Formula, Space group, Functional, Volume of the conventional unit cell (12 atoms) [Å³], Volume per atom [Å³]
Pb2Sr2BrCl7, "Pm, no. 6", r2SCAN+rVV10, 316.0, 26.33